Ti<sub>3</sub>C<sub>2</sub> (P-3m1) by GGA-PBEsol → volume of the conventional unit cell 58.85 Å³, number of atoms in the cell 5, volume per atom 11.77 Å³
Cs<sub>4</sub>WSO<sub>6</sub> (P3) by PET-MAD-S 1.6 (machine-learned potential) → volume of the unit cell (12 atoms) 313.4 Å³, volume per atom 26.11 Å³
CoOs<sub>2</sub>Au<sub>2</sub>Al<sub>4</sub> (I4/mmm) by r²SCAN → cell volume V (18 atoms) 252.5 Å³
AuCuGa<sub>2</sub>Te<sub>4</sub> (I-42m) by r²SCAN → volume of the conventional unit cell (Z = 2) 459.1 Å³
Ca<sub>2</sub>PtRhO<sub>6</sub> (C2/m) by r²SCAN → cell volume V 225.0 Å³, number of formula units Z 2, volume per atom 11.25 Å³
monoclinic Cd4TeSSe2 (Pm, #6) by PET-OMat-S (machine-learned potential) → volume of the unit cell 243.7 Å³, number of formula units Z 1, volume per atom 30.46 Å³
Bi (Fm-3m) by PET-OMat-S (machine-learned potential) → cell volume V 124.7 Å³, number of atoms in the cell 4
PtCuAg<sub>4</sub> (C2/m) by PET-OMAD-S (machine-learned potential) → volume of the conventional unit cell 185.4 Å³, number of formula units Z 2
C<sub>13</sub>H<sub>14</sub>FIN<sub>2</sub> (P-1) by r2SCAN+rVV10 → volume of the conventional unit cell (Z = 2) 623.1 Å³
ordered Na<sub>0.625</sub>Li<sub>0.375</sub>Br (R-3m) by r²SCAN → cell volume V (hexagonal axes) 1161 Å³, number of atoms in the cell 48
BaNbO<sub>3</sub> (R-3m) by r2SCAN+rVV10 → unit cell volume (hexagonal axes, 30 atoms) 447.9 Å³
HfZrCS (P-6m2) by PET-OMAD-S (machine-learned potential) → cell volume V (8 atoms) 118.1 Å³
W<sub>3</sub>Ni<sub>2</sub>N (P4<sub>1</sub>32) by r²SCAN → cell volume (Z = 4) 290.9 Å³, volume per atom 12.12 Å³
LaScIr<sub>2</sub> (Fm-3m) by r²SCAN → cell volume 319.0 Å³, number of atoms in the cell 16, volume per atom 19.94 Å³
Ba<sub>4</sub>CuZn (P4/mmm) by GGA-PBEsol → conventional cell volume (6 atoms) 231.2 Å³
Zr<sub>5</sub>Bi<sub>3</sub>N (P6<sub>3</sub>/mcm) by r²SCAN → unit cell volume 377.1 Å³, number of formula units Z 2, volume per atom 20.95 Å³